Compound; Space group; Theory; Volume of the conventional unit cell (14 atoms) [Å³]; Volume per atom [Å³]
C2 Fe1 N2 Te2; C2/m; LDA; 240.0; 17.14